Calculated properties

SbOCl [#14] | r2SCAN+SOC | band gap Eg including spin-orbit coupling (r2SCAN): 3.49 eV
PbGeI4 [#12] | r2SCAN+SOC | band gap Eg including spin-orbit coupling (r2SCAN): 1.91 eV